- rhombohedral GeSbTe₃ (#160): r²SCAN+rVV10 shear modulus μ 10.8 GPa, modulus of elasticity 29.1 GPa, lateral contraction ratio ν 0.35, crystal density 6.37 g/cm^3, hydrostatic bulk modulus 30.5 GPa